Calculated properties

Crystal  Space group  Functional  Result
PdLaCaGe₂  C2/m, #12  DFT (r2SCAN)  Ge–Ge nearest-neighbor distance 2.57 angstrom; Pd–Ge nearest-neighbor distance 2.58 angstrom; Ca–Ge nearest-neighbor distance 3.07 angstrom; La–Ge nearest-neighbor distance 3.11 angstrom
ZrAg₂Sr₂S₅  C2/m, #12  DFT (r2SCAN)  Ag–S nearest-neighbor distance 2.51 angstrom; Zr–S nearest-neighbor distance 2.54 angstrom; Sr–S nearest-neighbor distance 3.00 angstrom
RbNa3Li12Si4O16  I4/m  DFT (r2SCAN)  Si–O nearest-neighbor distance 1.63 angstrom; Li–O nearest-neighbor distance 1.88 angstrom; Na–O nearest-neighbor distance 2.45 angstrom; Rb–O nearest-neighbor distance 2.92 angstrom
IrLa₂Ca₂  P4/mmm, #123  DFT (r2SCAN)  La–Ir nearest-neighbor distance 2.81 angstrom; Ca–Ir nearest-neighbor distance 2.94 angstrom; Ca–Ca nearest-neighbor distance 3.97 angstrom
Be₂LiKCl₆  R-3, #148  r²SCAN+rVV10  Be–Cl nearest-neighbor distance 1.92 angstrom; Li–Cl nearest-neighbor distance 2.57 angstrom; K–Cl nearest-neighbor distance 3.08 angstrom
C16H28N6O16U2  P-1  r²SCAN+rVV10  N–H nearest-neighbor distance 1.02 angstrom; H–C nearest-neighbor distance 1.09 angstrom; N–O nearest-neighbor distance 1.21 angstrom; C–O nearest-neighbor distance 1.25 angstrom; O–O nearest-neighbor distance 1.43 angstrom; U–O nearest-neighbor distance 1.79 angstrom
Fe3Pd4Cu  I4/mmm  DFT (r2SCAN)  Fe–Pd nearest-neighbor distance 2.63 angstrom; Pd–Cu nearest-neighbor distance 2.63 angstrom
BeP₂  C2/c, #15  DFT (r2SCAN)  Be–P nearest-neighbor distance 2.12 angstrom
C3H9ClOPdS  P21/c  r²SCAN+rVV10  H–C nearest-neighbor distance 1.09 angstrom; O–S nearest-neighbor distance 1.48 angstrom; Pd–C nearest-neighbor distance 2.03 angstrom; Pd–Cl nearest-neighbor distance 2.38 angstrom
Sn₄ZnCu₃Ca₂  P-4m2, #115  DFT (r2SCAN)  Cu–Sn nearest-neighbor distance 2.53 angstrom; Zn–Sn nearest-neighbor distance 2.67 angstrom; Ca–Sn nearest-neighbor distance 3.32 angstrom
Pd₂ScSb  Pmmn, #59  DFT (r2SCAN)  Sc–Pd nearest-neighbor distance 2.78 angstrom; Pd–Sb nearest-neighbor distance 2.80 angstrom
MoMnLaCaO₆  Pc, #7  r²SCAN+U  Mo–O nearest-neighbor distance 1.91 angstrom; Mn–O nearest-neighbor distance 2.11 angstrom; Ca–O nearest-neighbor distance 2.33 angstrom; La–O nearest-neighbor distance 2.36 angstrom
YPtZn2  Cmcm  DFT (r2SCAN)  Pt–Zn nearest-neighbor distance 2.64 angstrom; Y–Pt nearest-neighbor distance 2.83 angstrom
ordered Na₀.₅Li₁.₅Si₃  Pnma, #62  DFT (r2SCAN)  Si–Si nearest-neighbor distance 2.37 angstrom; Li–Si nearest-neighbor distance 2.54 angstrom; Na–Li nearest-neighbor distance 3.08 angstrom
VLiK₂Cl₆  Fm-3m, #225  r²SCAN+U  V–Cl nearest-neighbor distance 2.39 angstrom; Li–Cl nearest-neighbor distance 2.53 angstrom; K–Cl nearest-neighbor distance 3.48 angstrom
In₃Pd₃Y₂Gd  Amm2, #38  DFT (r2SCAN)  Pd–In nearest-neighbor distance 2.76 angstrom; Gd–Pd nearest-neighbor distance 3.02 angstrom; Y–Pd nearest-neighbor distance 3.02 angstrom
YSc2ZnN  P4/mmm  DFT (r2SCAN)  Sc–N nearest-neighbor distance 2.21 angstrom; Y–N nearest-neighbor distance 2.36 angstrom; Y–Zn nearest-neighbor distance 3.13 angstrom
NiCeBaSe₄  P2₁/m, #11  r²SCAN+rVV10  Ni–Se nearest-neighbor distance 2.33 angstrom; Ce–Se nearest-neighbor distance 2.93 angstrom; Ba–Se nearest-neighbor distance 3.24 angstrom
K3CeAc2O6  C2/m  r²SCAN+U  Ce–O nearest-neighbor distance 2.44 angstrom; Ac–O nearest-neighbor distance 2.54 angstrom; K–O nearest-neighbor distance 2.84 angstrom
C₉H₅N₃S  P-1, #2  r²SCAN+rVV10  C–H nearest-neighbor distance 1.08 angstrom; N–N nearest-neighbor distance 1.30 angstrom; C–N nearest-neighbor distance 1.31 angstrom; C–C nearest-neighbor distance 1.37 angstrom; C–S nearest-neighbor distance 1.72 angstrom
UPr₃O₆Cl₃  P6₃/m, #176  DFT (r2SCAN)  U–O nearest-neighbor distance 2.09 angstrom; Pr–O nearest-neighbor distance 2.43 angstrom; Pr–Cl nearest-neighbor distance 3.02 angstrom
Dy₂SmRb₃Se₆  C2/m, #12  r²SCAN+rVV10  Dy–Se nearest-neighbor distance 2.88 angstrom; Sm–Se nearest-neighbor distance 2.93 angstrom; Rb–Se nearest-neighbor distance 3.38 angstrom
Y2CF  P2/m  DFT (r2SCAN)  Y–F nearest-neighbor distance 2.37 angstrom; Y–C nearest-neighbor distance 2.48 angstrom
TaTlI₆  C2/c, #15  r²SCAN+rVV10  Ta–I nearest-neighbor distance 2.74 angstrom; Tl–I nearest-neighbor distance 3.51 angstrom